First-principles data

tetragonal Mg30CrVO32 [P4/mmm] by r2SCAN+U → net moment 0.02 μB per atom
monoclinic CsK3Cd2Sn2 [Pm] by r²SCAN → energy of formation -0.28 eV per atom
monoclinic Ag2IrO4 [C2/m] by r²SCAN → states at the Fermi level per eV per atom of its element (Ag 4d) 0.18, states at the Fermi level per eV per atom of its element (Ir 5d) 1.08, states at the Fermi level per eV per atom of its element (O 2p) 0.37
Ir2CuInB [P4/mmm] by r²SCAN → electrons per atom (filled shells, In 5p) 2.1, band centre from the Fermi level (filled shells, In 5p) -4.40 eV, electrons per atom (filled shells, B 2p) 2.7, band centre from the Fermi level (filled shells, B 2p) -5.50 eV